Simulation summary

We ran r²SCAN on cubic Au$_{4}$InLa [F$\bar{4}$3m] and found that its field gradient Vzz (La) is 0.00 ×10²¹ V/m² and its field gradient Vzz (In) is 0.00 ×10²¹ V/m².
When triclinic F$_{2}$MgMn$_{2}$O$_{8}$P$_{2}$ [P1] is calculated with r2SCAN+U, the electron effective mass is 4.80 m_e.
We ran r²SCAN on triclinic GaIn$_{6}$Sn [P$\bar{1}$] and found that its elastic constant (C24) is 0.3 GPa, its elastic constant (C25) is -15.2 GPa, its elastic constant (C26) is 0.2 GPa, its elastic constant (C34) is -0.6 GPa, its elastic constant (C35) is 9.0 GPa and its elastic constant (C36) is 1.3 GPa.
We ran DD-RSH-CAM on orthorhombic SSi [Cmc2$_{1}$] and found that its calculated excess of the least direct gap over the band gap by DD-RSH-CAM is 0.12 eV.